{"compound": "Sn5SSe4", "space_group": "Immm, no. 71", "method": "PET-MAD-S 1.6 (machine-learned potential)", "unit cell volume [Å³]": 537.7, "number of formula units Z": 2}
{"compound": "zincblende zinc(II) sulfide", "method": "DFT-PBEsol", "unit cell volume [Å³]": 153.9, "number of atoms in the cell": 8}